Crystal  Functional  W_sep [J/m²]  Shortest film–substrate distance [Å]  Potential step due to the interface dipole [eV]
GaO2H(100) with an AlO2H(100) overlayer  r2SCAN+rVV10  1.84  1.97  -0.517